Computed values

Calculations on Au1 Pt1 Zr4 [No. 124] with DFT-r2SCAN yield a spectral width of the indefinite-permittivity range of 0.00 eV and an absorptive part ε_2 of the interband dielectric function averaged from 800 to 2500 nm of 59.

With DFT-r2SCAN, we obtain for Ga12 In3 Sn1 [No. 123] a spectral width of the indefinite-permittivity range of 0.00 eV and an absorptive part ε_2 of the interband dielectric function averaged from 800 to 2500 nm of 84.

Calculations on Cu1 Nb2 [No. 129] with DFT-r2SCAN yield a spectral width of the indefinite-permittivity range of 0.00 eV and an absorptive part ε_2 of the interband dielectric function averaged from 800 to 2500 nm of 41.

With DFT-r2SCAN, we obtain for Ga9 Sc2 Zr1 [No. 123] a spectral width of the indefinite-permittivity range of 0.00 eV and an absorptive part ε_2 of the interband dielectric function averaged from 800 to 2500 nm of 29.

Calculations on Ca1 Ir2 Y2 [No. 127] with DFT-r2SCAN yield a spectral width of the indefinite-permittivity range of 0.00 eV and an absorptive part ε_2 of the interband dielectric function averaged from 800 to 2500 nm of 37.

Calculations on CaPd2Al9 [I41/amd] with DFT-r2SCAN yield a spectral width of the indefinite-permittivity range of 0.00 eV and an absorptive part ε_2 of the interband dielectric function averaged from 800 to 2500 nm of 72.

With DFT-r2SCAN, we obtain for Ca1 In4 Ni1 [No. 51] a spectral width of the indefinite-permittivity range of 0.00 eV and an absorptive part ε_2 of the interband dielectric function averaged from 800 to 2500 nm of 42.

Calculations on Ga4 Ni2 Rh1 Y1 [No. 166] with DFT-r2SCAN yield a spectral width of the indefinite-permittivity range of 0.00 eV and an absorptive part ε_2 of the interband dielectric function averaged from 800 to 2500 nm of 37.

Calculations on Nb3 Ni3 Rh2 [No. 47] with DFT-r2SCAN yield a spectral width of the indefinite-permittivity range of 0.00 eV and an absorptive part ε_2 of the interband dielectric function averaged from 800 to 2500 nm of 55.

Calculations on Au1 Hf1 In1 Zr1 [No. 99] with DFT-r2SCAN yield a spectral width of the indefinite-permittivity range of 0.00 eV and an absorptive part ε_2 of the interband dielectric function averaged from 800 to 2500 nm of 39.

With DFT-r2SCAN, we obtain for MgRhIn2 [Cmcm] a spectral width of the indefinite-permittivity range of 0.00 eV and an absorptive part ε_2 of the interband dielectric function averaged from 800 to 2500 nm of 38.

With DFT-r2SCAN, we obtain for In3 Ir2 Sc3 [No. 189] a spectral width of the indefinite-permittivity range of 0.00 eV and an absorptive part ε_2 of the interband dielectric function averaged from 800 to 2500 nm of 44.

With DFT-r2SCAN, we obtain for Mg1 Pt1 Sr1 Zn2 [No. 44] a spectral width of the indefinite-permittivity range of 0.00 eV and an absorptive part ε_2 of the interband dielectric function averaged from 800 to 2500 nm of 50.

With DFT-r2SCAN, we obtain for Mg2 Zn6 Zr1 [No. 191] a spectral width of the indefinite-permittivity range of 0.00 eV and an absorptive part ε_2 of the interband dielectric function averaged from 800 to 2500 nm of 46.

Calculations on Nb2 Ra3 S7 [No. 139] with r²SCAN+rVV10 yield a spectral width of the indefinite-permittivity range of 0.59 eV and an absorptive part ε_2 of the interband dielectric function averaged from 800 to 2500 nm of 5.3.

Calculations on In1 Pd1 [No. 12] with DFT-r2SCAN yield a spectral width of the indefinite-permittivity range of 0.00 eV and an absorptive part ε_2 of the interband dielectric function averaged from 800 to 2500 nm of 33.

Calculations on Cu2 Y1 Zn1 [No. 62] with DFT-r2SCAN yield a spectral width of the indefinite-permittivity range of 0.00 eV and an absorptive part ε_2 of the interband dielectric function averaged from 800 to 2500 nm of 37.

Calculations on La2 Pd1 Sn4 [No. 38] with DFT-r2SCAN yield a spectral width of the indefinite-permittivity range of 0.00 eV and an absorptive part ε_2 of the interband dielectric function averaged from 800 to 2500 nm of 25.

With DFT-r2SCAN, we obtain for Mg2 Pt3 Y3 [No. 193] a spectral width of the indefinite-permittivity range of 0.00 eV and an absorptive part ε_2 of the interband dielectric function averaged from 800 to 2500 nm of 44.

Calculations on Ag2 Au3 Sn2 [No. 2] with DFT-r2SCAN yield a spectral width of the indefinite-permittivity range of 0.00 eV and an absorptive part ε_2 of the interband dielectric function averaged from 800 to 2500 nm of 42.

With DFT-r2SCAN, we obtain for Ga1 Ni2 Si1 [No. 123] a spectral width of the indefinite-permittivity range of 0.00 eV and an absorptive part ε_2 of the interband dielectric function averaged from 800 to 2500 nm of 20.

With DFT-r2SCAN, we obtain for Co3 Fe4 [No. 139] a spectral width of the indefinite-permittivity range of 0.00 eV and an absorptive part ε_2 of the interband dielectric function averaged from 800 to 2500 nm of 17.

Calculations on Ba1 Bi1 Pd1 [No. 187] with r²SCAN+rVV10 yield a spectral width of the indefinite-permittivity range of 0.41 eV and an absorptive part ε_2 of the interband dielectric function averaged from 800 to 2500 nm of 10.

With DFT-r2SCAN, we obtain for Ba1 Cu4 Si2 [No. 140] a spectral width of the indefinite-permittivity range of 0.00 eV and an absorptive part ε_2 of the interband dielectric function averaged from 800 to 2500 nm of 16.